Simulation summary

## GaOsSc2 [P4/mmm, #123]
r²SCAN results
energy above the convex hull: 0.0 meV/atom
cohesive energy per atom: 5.40 eV atom⁻¹
D(EF): 0.33 per eV per atom
bare electronic specific heat coefficient γ: 3.16 mJ/(mol K²)
density ρ: 8.27 g/cm³
DFT+SOC formation energy: -0.635 eV atom⁻¹

## Zn5Ag5Sr2 [Pmmm, #47]
r²SCAN results
energy above the convex hull: 17 meV/atom
cohesive energy per atom: 2.32 eV atom⁻¹
D(EF): 0.39 per eV per atom
bare electronic specific heat coefficient γ: 10.9 mJ/(mol K²)
density ρ: 7.24 g/cm³

## GaCo2Ge [Fm-3m, #225], biaxially strained by +3% in the (001) plane
PBEsol+DMFT results
Sommerfeld parameter γ: 16.084 mJ/(mol K²)

## ordered Sr0.5Ca0.5 [Pmma, #51]
r²SCAN results
energy above the convex hull: 0.0 meV/atom
cohesive energy per atom: 1.95 eV atom⁻¹
D(EF): 0.47 per eV per atom
bare electronic specific heat coefficient γ: 1.11 mJ/(mol K²)
density ρ: 2.14 g/cm³

## CuSrTeO6 [P312, #149]
r²SCAN results
constant-volume heat capacity (Cv, 50 K): 27.9 J/(mol K)
constant-volume heat capacity (Cv, 100 K): 70.2 J/(mol K)
constant-volume heat capacity (Cv, 200 K): 133.2 J/(mol K)
constant-volume heat capacity (Cv, 298 K): 169.2 J/(mol K)
constant-volume heat capacity (Cv, 600 K): 207.0 J/(mol K)
constant-volume heat capacity (Cv, 1000 K): 217.8 J/(mol K)

## TiZrHfN3 [C2, #5]
PBEsol+DMFT results
Sommerfeld parameter γ: 6.258 mJ/(mol K²)

## CuSn with 5/10 of the Cu sublattice occupied by Au and 3/10 of the Sn sublattice by Zn
r²SCAN results
volume change on formation from the elements: 1.27 %
enthalpy of formation: -0.0996 eV/atom
energy above competing phases: 0.042 eV/atom

## ordered Zr0.5Ti0.5As [P-3m1, #164]
PBEsol+DMFT results
Sommerfeld parameter γ: 3.230 mJ/(mol K²)

## Al8Ag2RhTi [P422, #89], fixed TiRhCu2Al8 cell
PBEsol+DMFT results
Sommerfeld parameter γ: 19.84 mJ/(mol K²)

## Ca2Pd3CuSi4 [P-4m2]
r²SCAN results
energy above the convex hull: 62 meV/atom
cohesive energy per atom: 4.56 eV atom⁻¹
D(EF): 0.42 per eV per atom
bare electronic specific heat coefficient γ: 9.9 mJ/(mol K²)
density ρ: 5.57 g/cm³

## Al3ZnZr3Ge2 [P-62m, #189]
r²SCAN results
energy above the convex hull: 74 meV/atom
cohesive energy per atom: 4.68 eV atom⁻¹
D(EF): 0.56 per eV per atom
bare electronic specific heat coefficient γ: 11.79 mJ/(mol K²)
density ρ: 6.02 g/cm³

## Ca2Pt2P [C2/c]
r²SCAN results
energy above the convex hull: 104 meV/atom
cohesive energy per atom: 4.86 eV atom⁻¹
D(EF): 0.40 per eV per atom
bare electronic specific heat coefficient γ: 4.75 mJ/(mol K²)
density ρ: 8.34 g/cm³
DFT+SOC formation energy: -1.051 eV atom⁻¹

## SnRbCsTeS2 [C2/m, #12]
r2SCAN+rVV10 results
constant-volume heat capacity (Cv, 50 K): 81.0 J/(mol K)
constant-volume heat capacity (Cv, 100 K): 114.0 J/(mol K)
constant-volume heat capacity (Cv, 200 K): 136.2 J/(mol K)
constant-volume heat capacity (Cv, 298 K): 142.8 J/(mol K)
constant-volume heat capacity (Cv, 600 K): 147.6 J/(mol K)
constant-volume heat capacity (Cv, 1000 K): 148.8 J/(mol K)

## V2Al [I4/mmm]
PET-OMAD-S (machine-learned potential) results
softest optical mode frequency at q = 0 (negative if unstable): 260.0 1/cm
orientation-averaged linear thermal expansion coefficient αL(300 K): 7.238 10⁻⁶/K
average Grüneisen parameter at 300 K: 1.158
constant-pressure heat capacity at 300 K: 67.74 J/(mol K)
absolute entropy at 298.15 K: 75.42 J/(mol K)

## Ba4Se [Pm-3m, #221]
r2SCAN+rVV10 results
energy above the convex hull: 118 meV/atom
cohesive energy per atom: 3.16 eV atom⁻¹
D(EF): 1.07 per eV per atom
bare electronic specific heat coefficient γ: 12.60 mJ/(mol K²)
density ρ: 3.77 g/cm³

## U3MnRb2O11 [R-3c, #167]
r2SCAN+U results
vib. entropy (50 K): 39 J/(mol K)
vib. entropy (100 K): 128 J/(mol K)
vib. entropy (200 K): 292 J/(mol K)
vib. entropy (298 K): 423 J/(mol K)
vib. entropy (600 K): 688 J/(mol K)
vib. entropy (1000 K): 898 J/(mol K)

## OsRuSe4 [P21/c]
PET-OMAD-S (machine-learned potential) results
orientation-averaged linear thermal expansion coefficient αL(300 K): 7.866 10⁻⁶/K
average Grüneisen parameter at 300 K: 1.631
constant-pressure heat capacity at 300 K: 139.80 J/(mol K)
absolute entropy at 298.15 K: 169.62 J/(mol K)

## CoTi4Ge [P4/mcc, #124]
r²SCAN results
energy above the convex hull: 105 meV/atom
cohesive energy per atom: 4.92 eV atom⁻¹
D(EF): 1.23 per eV per atom
bare electronic specific heat coefficient γ: 17.46 mJ/(mol K²)
density ρ: 5.73 g/cm³

## PtRhLaCa [Amm2, #38]
r²SCAN results
energy above the convex hull: 47 meV/atom
cohesive energy per atom: 5.15 eV atom⁻¹
D(EF): 0.18 per eV per atom
bare electronic specific heat coefficient γ: 1.68 mJ/(mol K²)
density ρ: 8.51 g/cm³
DFT+SOC formation energy: -0.835 eV atom⁻¹

## Y(BH4)3 [Fm-3c]
r²SCAN results
constant-volume heat capacity (Cv, 50 K): 19 J/(mol K)
constant-volume heat capacity (Cv, 100 K): 56 J/(mol K)
constant-volume heat capacity (Cv, 200 K): 109 J/(mol K)
constant-volume heat capacity (Cv, 298 K): 149 J/(mol K)
constant-volume heat capacity (Cv, 600 K): 238 J/(mol K)
constant-volume heat capacity (Cv, 1000 K): 309 J/(mol K)

## Au2Cu2Ni5 [Immm, #71]
PBEsol+DMFT results
Sommerfeld parameter γ: 74.043 mJ/(mol K²)

## PbSb2O6 [P-31m]
r²SCAN results
vib. entropy (50 K): 23.4 J/(mol K)
vib. entropy (100 K): 61.2 J/(mol K)
vib. entropy (200 K): 132.3 J/(mol K)
vib. entropy (298 K): 192.6 J/(mol K)
vib. entropy (600 K): 326.7 J/(mol K)
vib. entropy (1000 K): 435.6 J/(mol K)

## V2MoOs [Fm-3m]
PBEsol+DMFT results
Sommerfeld parameter γ: 4.732 mJ/(mol K²)

## Ga2S2Te [I41md]
PET-OMAD-S (machine-learned potential) results
softest optical mode frequency at q = 0 (negative if unstable): 48.99 1/cm
orientation-averaged linear thermal expansion coefficient αL(300 K): 15.98 10⁻⁶/K
average Grüneisen parameter at 300 K: 0.894
constant-pressure heat capacity at 300 K: 115.70 J/(mol K)
absolute entropy at 298.15 K: 169.70 J/(mol K)